Computed values

[r²SCAN] CoNiAg₂Al₆ (Amm2): unit cell volume (20 atoms) = 284.3 Å³, volume per atom = 14.22 Å³
[r²SCAN] Mg16Co15PbGe16 (I-42m): unit cell volume = 1516 Å³, number of formula units Z = 2, volume per atom = 15.79 Å³
[r²SCAN] NaCl-type copper monobromide: unit cell volume (Z = 4) = 153.2 Å³
[HSE12s] Mn₂ZnGaGe₂ (Cmcm) (remark: doubtful): unit cell volume (24 atoms) = 430.6 Å³